With r2SCAN meta-GGA, we obtain for Zr₄AlC₂P [P6̄m2] a Zr-4d N(E_F) per eV per Zr atom of 0.61, an Al-3p N(E_F) per eV per Al atom of 0.21, a C-2p N(E_F) per eV per C atom of 0.070 and a P-3p N(E_F) per eV per P atom of 0.21. Calculations on Ni₅Si₂ [Cccm] with r2SCAN meta-GGA yield a Ni-3d N(E_F) per eV per Ni atom of 0.53 and a Si-3p N(E_F) per eV per Si atom of 0.23. With r2SCAN meta-GGA, we obtain for CaY₄S₆ [Cmcm] a Ca-3d N(E_F) per eV per Ca atom of 0.062, an Y-4d N(E_F) per eV per Y atom of 0.63 and a S-3p N(E_F) per eV per S atom of 0.058. Calculations on PdPt₂Bi₂ [R3̄m] with r2SCAN meta-GGA yield a Pd-4d N(E_F) per eV per Pd atom of 0.21, a Pt-5d N(E_F) per eV per Pt atom of 0.26, a Bi-6s N(E_F) per eV per Bi atom of 0.040 and a Bi-6p N(E_F) per eV per Bi atom of 0.43. Calculations on Sc₁₀B₂Cl₁₅ [P1̄] with r2SCAN meta-GGA yield a Sc-3d N(E_F) per eV per Sc atom of 0.86, a B-2p N(E_F) per eV per B atom of 0.016 and a Cl-3p N(E_F) per eV per Cl atom of 0.025. Calculations on YScZnGa [F4̄3m] with r2SCAN meta-GGA yield an Y-4d N(E_F) per eV per Y atom of 0.92, a Sc-3d N(E_F) per eV per Sc atom of 1.18, a Zn-3d N(E_F) per eV per Zn atom of 0.015, a Ga-4s N(E_F) per eV per Ga atom of 0.028 and a Ga-4p N(E_F) per eV per Ga atom of 0.082. With r2SCAN meta-GGA, we obtain for Ti₃Te [Pm3̄m] a Ti-3d N(E_F) per eV per Ti atom of 1.02, a Te-5s N(E_F) per eV per Te atom of 0.007 and a Te-5p N(E_F) per eV per Te atom of 0.042. Calculations on Sr₅Bi₃O₁₂ [P1̄] with r2SCAN meta-GGA yield a Sr-4d N(E_F) per eV per Sr atom of 0.013, a Bi-6s N(E_F) per eV per Bi atom of 0.21, a Bi-6p N(E_F) per eV per Bi atom of 0.032 and an O-2p N(E_F) per eV per O atom of 0.16. With r2SCAN meta-GGA, we obtain for Ir₅In₃ [Cmmm] an Ir-5d N(E_F) per eV per Ir atom of 0.84, an In-5s N(E_F) per eV per In atom of 0.052 and an In-5p N(E_F) per eV per In atom of 0.18. With r2SCAN meta-GGA, we obtain for MoRu₆Al₅ [Immm] a Mo-4d N(E_F) per eV per Mo atom of 0.19, a Ru-4d N(E_F) per eV per Ru atom of 0.61 and an Al-3p N(E_F) per eV per Al atom of 0.093. Calculations on HfCrZn₄ [F4̄3m] with r2SCAN meta-GGA yield a Hf-5d N(E_F) per eV per Hf atom of 1.63, a Cr-3d N(E_F) per eV per Cr atom of 1.27 and a Zn-3d N(E_F) per eV per Zn atom of 0.015. With r2SCAN meta-GGA, we obtain for Sc₂Ga₂Sn [P4/mbm] a Sc-3d N(E_F) per eV per Sc atom of 0.59, a Ga-4s N(E_F) per eV per Ga atom of 0.015, a Ga-4p N(E_F) per eV per Ga atom of 0.13, a Sn-5s N(E_F) per eV per Sn atom of 0.039 and a Sn-5p N(E_F) per eV per Sn atom of 0.12.